DFT results

formula & space group & method & result \\
\hline
Ba6PdAg & R-3 & r²SCAN & elastic constant (C11) 21.2 GPa; elastic constant (C12) 7.3 GPa; elastic constant (C13) 7.0 GPa; elastic constant (C33) 24.4 GPa; elastic constant (C44) 5.1 GPa; elastic constant (C14) -1.1 GPa \\
PdAuSb₂ & P3̄m1 & r²SCAN & elastic constant (C11) 129 GPa; elastic constant (C12) 95.0 GPa; elastic constant (C13) 68.3 GPa; elastic constant (C33) 173 GPa; elastic constant (C44) 14.0 GPa; elastic constant (C14) 0.7 GPa \\
schafarzikite-type MgSb₂O₄ & - & r²SCAN & elastic constant (C11) 68.8 GPa; elastic constant (C12) 57.9 GPa; elastic constant (C13) 32.3 GPa; elastic constant (C33) 141 GPa; elastic constant (C44) 29.3 GPa; elastic constant (C66) 47.9 GPa \\
ZrNiBN & P4/nmm & r²SCAN & elastic constant (C11) 384 GPa; elastic constant (C12) 197 GPa; elastic constant (C13) 153 GPa; elastic constant (C33) 537 GPa; elastic constant (C44) 158 GPa; elastic constant (C66) 197 GPa \\